r2SCAN+U run on rhombohedral MnO6Sn2Zn in R3, No. 146 finished: single-crystal elastic constant C11 = 298 GPa, single-crystal elastic constant C12 = 150 GPa, single-crystal elastic constant C13 = 97.8 GPa, single-crystal elastic constant C33 = 209 GPa, single-crystal elastic constant C44 = 35.3 GPa, single-crystal elastic constant C14 = 14.7 GPa
r2SCAN+rVV10 run on monoclinic Cl4F2Rb2Sn in C2/m, No. 12 finished: electric field gradient (EFG) Vzz at chlorine nuclei = 16.1 ×10²¹ V/m², chlorine electric field gradient (EFG) asymmetry parameter = 0.10, abs(CQ) for Cl = 31.7 MHz, highest-frequency Cl NQR line = 15.9 MHz, electric field gradient (EFG) Vzz at fluorine nuclei = 12.6 ×10²¹ V/m², fluorine electric field gradient (EFG) asymmetry parameter = 0.14
r2SCAN+U run on monoclinic NbO4Pu in C2/c, No. 15 finished: heat of formation = -3.37 eV per atom
r2SCAN+rVV10 run on LaMg3Sb3 in R-3, at 600 K finished: cubic-to-harmonic force ratio in percent at classical thermal displacements = 29, 4ph percentage of the scattering rate of heat-carrying modes = 10, percentage contribution of tunneling to thermal conductivity = 9
PBEsol run on orthorhombic BiEu2Sb2 in Immm, No. 71, uniaxial strain ∥ [010]: +2% finished: maximum distance from Bi to its first-shell neighbors = 3.279 Å, average lateral strain = -0.545 %
r2SCAN+SOC run on tetragonal bismuth oxyselenide (Bi2O2Se) in I4/mmm, No. 139, holes (remark: The undoped crystal's own electrons and holes change the coefficient by 10 μV/K or more up to 10¹⁸ per cm³ at 600 K and up to 10¹⁹ at 900 K, and the second set's often at heavier doping and lower temperature too. Those values, of which some even have their sign reversed, hang on the gap, and on giving electrons and holes the same relaxation time. r2SCAN usually makes a gap too narrow. HSE06 gives these bands a gap of 0.82 eV) finished: Seebeck coefficient at 600 K and a carrier concentration of 1e+18 cm⁻³ = 510 μV K⁻¹, Seebeck coefficient at 600 K and a carrier concentration of 1e+19 cm⁻³ = 525 μV K⁻¹, Seebeck coefficient at 600 K and a carrier concentration of 1e+20 cm⁻³ = 332 μV K⁻¹, Seebeck coefficient at 600 K and a carrier concentration of 1e+21 cm⁻³ = 163 μV K⁻¹
r²SCAN run on orthorhombic Al9La3Pd2 in Immm, No. 71 finished: resistivity–mean free path product along the worst axis = 44.3 ×10⁻¹⁶ Ω m²
r2SCAN+rVV10 and r2SCAN run on orthorhombic silver(I) nitrite (AgNO2) in Imm2, No. 44 finished: frequency of the most intense Raman mode = 1317 cm-1, percent area of the most intense Raman band = 73, Raman efficiency of the strongest peak = 1700 ×10⁻⁹ per cm per sr, Raman scattering efficiency integrated over the whole spectrum = 2300 ×10⁻⁹ per cm per sr, Tr(ε∞)/3 = 4.15
r²SCAN run on orthorhombic CsEu2F8 in Cmmm, No. 65 finished: Eu local moment = 5.73 μ_B
r2SCAN+rVV10 run on NH4NaPO3F·H2O in Pc finished: P 3p PDOS per atom integrated over occupied states = 1.1, band center ε_3p − E_VBM of occupied P states = -4.41 eV, O 2p PDOS per atom integrated over occupied states = 5.1, band center ε_2p − E_VBM of occupied O states = -2.19 eV, N 2p PDOS per atom integrated over occupied states = 4.2, band center ε_2p − E_VBM of occupied N states = -6.62 eV
rVV10 run on C8H10 in P21/c finished: calculated minimum direct band gap = 4.125 eV
r2SCAN+U run on cubic BaCoF6K in F-43m, No. 216 finished: modulus of rigidity = 24 GPa, Young's modulus of elasticity = 62 GPa
r²SCAN run on tetragonal Au4Ga4Rb in I4/m, No. 87 finished: electric field gradient (EFG) Vzz at rubidium nuclei = 4.12 ×10²¹ V/m², rubidium electric field gradient (EFG) asymmetry parameter = 0.00, abs(CQ) for Rb = 13.3 MHz, highest-frequency Rb NQR line = 6.65 MHz, electric field gradient (EFG) Vzz at gallium nuclei = 4.64 ×10²¹ V/m², gallium electric field gradient (EFG) asymmetry parameter = 0.55
r²SCAN run on amorphous Si72B14Mg14 oxide (remark: a learned potential made the glass) finished: static relative permittivity = 4.621
r2SCAN+rVV10 run on CaCeAg2Br8 in P2/m finished: energy above the hull (EAH) = 37 meV/atom, cohesive energy (E_coh) = 3.48 eV per atom, density ρ = 4.68 g cm⁻³
r²SCAN run on cubic Ga2Ni in Fm-3m, No. 225 finished: lightness in the CIE L*a*b* color space = 75, CIE 1976 a* coordinate = 9, CIE 1976 b* coordinate = 1, chroma in the CIE L*a*b* colour space = 9